Simulation summary

r2SCAN+rVV10 gives K3SbS4 [Cmc21] an incompressibility of 19 GPa. DFT (r2SCAN) predicts that Ti₃Cu₄Si₂ [P6̄2m, No. 189] has an incompressibility of 161 GPa. PET-MAD-S 1.6+D3(BJ) (machine-learned potential) gives FrBe2BO3F2 [R32] an incompressibility of 66 GPa. PET-MAD-S 1.6+D3(BJ) (machine-learned potential) predicts that InGa₂Sb₃ [C222, No. 21] has an incompressibility of 47 GPa. r2SCAN+rVV10 predicts that Sr₄PbTe₅ [I4/m, No. 87] has an incompressibility of 38 GPa. DFT (r2SCAN) gives Sn3(PO4)2 [P21/c] an incompressibility of 16 GPa. DFT (r2SCAN) predicts that Zr₂Ni₃AuAl₂ [P3m1, No. 156] has an incompressibility of 159 GPa. DFT (PBEsol) predicts that Ba₂Sr₂Ca₄Si₃Ge [I4mm, No. 107] has an incompressibility of 33 GPa.